Simulation summary

Crystal, Symmetry, System, Functional, B_0 [GPa]
tetragonal SrCuGa6, P4/mmm, -, DFT (r2SCAN), 68
monoclinic Ti2VO5, C2/c, -, r2SCAN+U, 189
Na3VOS3, Cmc21, -, DFT (r2SCAN), 30
tetragonal Hf2MoRu, P4/mmm, -, DFT (r2SCAN), 188
rhombohedral Y8Pt3Se4S, R-3m, -, DFT (r2SCAN), 76
SrCaCu2, Amm2, -, DFT-PBEsol, 35
tetragonal Al2GeS, I-42d, -, SG4, 68
tetragonal TaPd5Cu2, I4/mmm, -, DFT (r2SCAN), 194
tetragonal NdOsSi3, I4mm, -, DFT (r2SCAN), 129
Fe2Pd4CuAg, P4/mmm, 1 + 1 superlattice, EAM (force field), 159
rhombohedral Pr2Co15Al2, R-3m, -, DFT (r2SCAN), 145
orthorhombic MnCoAs2, Pmc21, -, DFT (r2SCAN), 88
orthorhombic Pt2NiGe, Fmmm, -, DFT (r2SCAN), 214
C28H24CoN18, P-1, -, r2SCAN+rVV10, 17
Cr6O, P-31m, -, DFT-PBEsol, 272
Mg3ZnAl3Ge2, P-62m, -, DFT (r2SCAN), 72